DFT results

Measurements on RuSe2 (Pa-3) find an optical gap of 1.0 eV (pyrite, polycrystal). Calculations on RuSe$_2$ (space group Pa$\bar{3}$) with HSEsol yield a calculated E$_{gap}$ of 1.34 eV.

With HSE06, we obtain for Pb8MnFe2F24 (space group P21/c) a calculated E$_{gap}$ of 2.83 eV.